Simulation summary

compound  space group  case  theory  Seebeck coefficient at 600 K and an electron concentration of 10¹⁹ cm⁻³ (scattering rate proportional to the DOS) [μV/K]  p-type Seebeck coefficient S (10¹⁹ cm⁻³, 600 K, DOS-proportional scattering) [μV/K]
1T-SnSe2  P-3m1  temperature: 600, bands: hse06, doping: 19  Boltzmann transport with scattering in proportion to the density of states (r²SCAN's bands fitted to HSE06's, with spin-orbit coupling)  -337  441
rhombohedral PbSnTe₂  R3̄m, rhombohedral  temperature: 600, doping: 19  scattering in proportion to the density of states in r²SCAN with spin-orbit coupling  -26  27
triclinic BiZn₂VO₆  P1̄, triclinic  temperature: 600, bands: hse06, doping: 19  Boltzmann transport with scattering in proportion to the density of states (r²SCAN's bands fitted to HSE06's, with spin-orbit coupling)  -571  476